According to PET-OMAD-S (machine-learned potential), rutile-type PdF2 (P42/mnm) has a cell volume (Z = 2) of 80.47 Å³ and a volume per atom of 13.41 Å³.
According to r2SCAN, Bi11TlPd6 (Cm) has a cell volume (36 atoms) of 922.3 Å³.
According to PBEsol, CuSr (Cmcm) has a cell volume of 215.9 Å³ and a number of formula units Z of 4.
According to PET-OMat-S (machine-learned potential), Ga4Ir2Mn (C2/m) has a cell volume of 216.4 Å³ and a number of formula units Z of 2.
According to LDA, Sr2RbCsP2 (P4mm) has a cell volume of 211.1 Å³ and a number of formula units Z of 1.
According to PBEsol, YHfSb (P4/nmm) has a cell volume (Z = 2) of 145.3 Å³.
According to PBE, beta-yttrium pyrosilicate (C2/m) has a cell volume of 293.3 Å³ and a number of formula units Z of 2.
According to PET-OMat-S (machine-learned potential), Ni4TiSc3 (Fmmm) has a cell volume of 489.0 Å³ and a number of formula units Z of 4.
According to PBEsol, NbTi2Ru3 (P4/mmm) has a cell volume of 87.34 Å³, a number of formula units Z of 1 and a volume per atom of 14.56 Å³.
At the r²SCAN+rVV10 level, BaTi(PO4)2 (C2/m) shows a cell volume of 326.6 Å³ and a number of atoms in the cell of 24.
At the r2SCAN level, tetragonal magnesium hydride shows a cell volume of 59.94 Å³ and a number of atoms in the cell of 6.
According to r2SCAN, GeSiN2O (Cc) has a cell volume of 256.2 Å³ and a number of atoms in the cell of 20.